Calculated properties

CuLuSrTe3 (Cmcm, orthorhombic) | r2SCAN | mass per unit volume 6.72 g/cm³ | energy relative to competing phases -6 meV/atom | cohesive energy per atom 4.16 eV per atom
AuOBr (P3m1) | r2SCAN+rVV10 | mass per unit volume 8.14 g/cm³ | energy relative to competing phases 136 meV/atom | cohesive energy per atom 2.75 eV per atom